Simulation summary

Task: estimate the PET-MAD-S 1.6 (machine-learned potential) result for Li₂Pd (P6/mmm).
Answer: unit cell volume (Z = 1) 40.93 Å³

Q: What does SevenNet-l3i5 (machine-learned potential) give for TiZrSi2O8 (I-4m2)?
A: The unit cell volume (24 atoms) is 256.1 Å³.

Task: estimate the r²SCAN+U result for BaCu₁₄O₈ (C2/c).
Answer: unit cell volume (Z = 4) 1308 Å³

Task: estimate the DFT (r2SCAN) result for Bi₅AlGeO₁₂ (C2).
Answer: unit cell volume 512.2 Å³ and number of atoms in the cell 38

Q: What does PET-OMAD-S (machine-learned potential) give for Ge₄Sn₄S₂Te₅Se (P2/m)?
A: The unit cell volume is 412.3 Å³ and the number of formula units Z is 1.

Task: estimate the DFT (r2SCAN) result for V₄B₁₁ (P6/mmm).
Answer: unit cell volume 112.0 Å³, number of atoms in the cell 15 and volume per atom 7.470 Å³

Q: What does optB86b-vdW give for FeCoNi₂ (Pmm2)?
A: The unit cell volume is 43.20 Å³, the number of formula units Z is 1 and the volume per atom is 10.80 Å³.

Task: estimate the PET-OMat-S (machine-learned potential) result for Ti₂Ir₃Al (P4/mmm).
Answer: unit cell volume (Z = 1) 87.88 Å³

Task: estimate the rVV10 result for GaBi₃SeTe₅ (Pm).
Answer: unit cell volume (Z = 1) 336.5 Å³

Task: estimate the PET-OMat-S (machine-learned potential) result for WMoCo₈Al₂ (P3m1).
Answer: unit cell volume 143.7 Å³ and number of atoms in the cell 12

Q: What does MACE-MPA-0 (machine-learned potential) give for Co₃Ag (Pm3̄m)?
A: The unit cell volume is 50.52 Å³ and the number of formula units Z is 1.

Task: estimate the DFT (r2SCAN) result for MgZrZn₂ (Amm2).
Answer: unit cell volume (8 atoms) 144.2 Å³

Task: estimate the PET-MAD-S 1.6 (machine-learned potential) result for TaSiC₂ (P6₃mc).
Answer: unit cell volume 98.13 Å³ and number of formula units Z 2

Task: estimate the DFT (PBEsol) result for SiSn (P4₁22).
Answer: unit cell volume 213.0 Å³, number of atoms in the cell 8 and volume per atom 26.63 Å³

Task: estimate the SevenNet-0 (machine-learned potential) result for WCrSi2C4 (P3m1).
Answer: unit cell volume (8 atoms) 87.77 Å³

Q: What does N12 give for Na₂BaSrSb₂ (P4̄m2)?
A: The unit cell volume (6 atoms) is 230.4 Å³.

Q: What does vdW-DF give for BaSr₃Mg₂Sb₄ (Cm)?
A: The unit cell volume is 747.9 Å³ and the number of atoms in the cell is 20.

Q: What does hybrid DFT (HSE06) give for Ca3In2As4 (C2/m)?
A: The unit cell volume (Z = 2) is 463.3 Å³ and the volume per atom is 25.74 Å³.

Q: What does r²SCAN+U give for K3Sr2NpO6 (C2/m)?
A: The unit cell volume is 420.7 Å³, the number of atoms in the cell is 24 and the volume per atom is 17.53 Å³.

Task: estimate the HSE06+D3 result for Ag₂TaXeF₁₁ (C2/c).
Answer: unit cell volume 981.6 Å³ and number of formula units Z 4

Task: estimate the HSEsol result for Ca₈Y₇Bi₈RhSe₃₂ (C2/m).
Answer: unit cell volume (112 atoms) 3087 Å³

Q: What does PET-OMAD-S (machine-learned potential) give for NaZnAs (P6₃/mmc)?
A: The unit cell volume (6 atoms) is 130.8 Å³ and the volume per atom is 21.80 Å³.

Q: What does DFT (r2SCAN) give for Sn₃Ge₃Si₂ (P3m1)?
A: The unit cell volume is 211.7 Å³ and the number of formula units Z is 1.

Task: estimate the rev-vdW-DF2 result for Sn2S2SeTe (Pm).
Answer: unit cell volume 156.6 Å³, number of formula units Z 1 and volume per atom 26.10 Å³

Q: What does r²SCAN+D4 give for TeO₃ (R3̄c)?
A: The unit cell volume (hexagonal axes, 24 atoms) is 273.5 Å³.

Q: What does DFT (PBEsol) give for SnSiO₄ (C2)?
A: The unit cell volume is 435.5 Å³, the number of formula units Z is 4 and the volume per atom is 18.15 Å³.

Q: What does DFT (PBEsol) give for Fe3Cu2Co2 (C2/m)?
A: The unit cell volume (14 atoms) is 153.9 Å³ and the volume per atom is 11.00 Å³.

Q: What does DFT (r2SCAN) give for Ir₃B₂ (Imma)?
A: The unit cell volume is 235.8 Å³, the number of atoms in the cell is 20 and the volume per atom is 11.79 Å³.

Task: estimate the r²SCAN+rVV10 result for ThTa2O7 (C2/m).
Answer: unit cell volume 495.6 Å³ and number of atoms in the cell 40

Q: What does mBEEF give for In₃Al₂Sb₄As (Imm2)?
A: The unit cell volume is 624.3 Å³ and the number of atoms in the cell is 20.

Task: estimate the r²SCANh result for NaCaBiTi3O3F12 (Cc).
Answer: unit cell volume 1204 Å³ and number of atoms in the cell 84

Task: estimate the WC result for NbAs (I41md).
Answer: unit cell volume 137.8 Å³ and number of formula units Z 4